1. ZrMoWO8 in Cm: DFT (PBEsol) shortest distance from Zr to its first shell of neighbours 2.056 Å, longest distance from Zr to its first shell of neighbours 2.098 Å